{"compound": "Ni7Pt3", "space_group": "C2/m, #12", "method": "r²SCAN", "magnetic moment per formula unit [μB]": 6.91}
{"compound": "Sr15CaIn16O40", "space_group": "P1, #1", "method": "r2SCANh", "magnetic moment per formula unit [μB]": 0.00}
{"compound": "Sc2NiAs", "space_group": "P2_1/m, #11", "method": "PBEsol", "magnetic moment per formula unit [μB]": 0.00}
{"compound": "Li3In3Sn5", "space_group": "R3m", "method": "r2SCAN+rVV10", "magnetic moment per formula unit [μB]": 0.00}